With harmonic phonons (r2SCAN+U, with PBEsol+U's Born charges), we obtain for Mg3MnO4 [R-3m] a largest imaginary phonon frequency (r2SCAN+U, reported as negative, 0 if none) of 0 1/cm, a highest r2SCAN+U phonon frequency of 692 1/cm, an average vibrational frequency from r2SCAN with a Hubbard U correction of 365 1/cm, an upper limit over lower limit of the lowest-frequency gap in the r2SCAN+U phonon spectrum (set to 1 without a gap) of 1, a zero-point energy (r2SCAN+U) of 67.8 meV/atom and a vibrational contribution to the entropy at T = 298 K from r2SCAN with a Hubbard U correction of 126.4 J/(mol K).